Computed values

| Crystal | Symmetry | Theory | Result |
|---|---|---|---|
| Rb2AgU2S6 | C2/m | r²SCAN+rVV10 | electron effective mass along b 3.3 m0; electron effective mass along the a axis 5.4 m0 |
| Rb3Dy2BiTe6 | C2/m | r²SCAN+rVV10 | electron effective mass me* at 8° from the (001) normal 0.66 m0; effective mass of electrons at an angle of 8° to the crystallographic a axis 1.1 m0; electron effective mass along b 1.2 m0 |
| Li3BiMnO6 | C2 | r²SCAN+U | electron effective mass along b 0.89 m0; electron effective mass along the a axis 1.1 m0; electron effective mass perpendicular to the ab plane 4.9 m0 |
| InGaAl2O6 | C2/c | DFT (r2SCAN) | electron effective mass perpendicular to the ab plane 0.34 m0; electron effective mass along b 0.36 m0; electron effective mass along the a axis 0.38 m0 |
| CoTe2O5 | Pbcn | r²SCAN+U | me* along c 0.66 m0; electron effective mass along b 1.6 m0; electron effective mass along the a axis 1.9 m0 |
| Ag2FeScO4 | P-3m1 | r²SCAN+U | me* (∥ ab) 12 m0; me* along c 7.0 m0 |
| EuCmV2O8 | I-4m2 | DFT (r2SCAN) | me* along c 25 m0 |
| Zr(IO3)4 | P4/n | r²SCAN+rVV10 | me* (∥ ab) 0.89 m0; me* along c 3.0 m0 |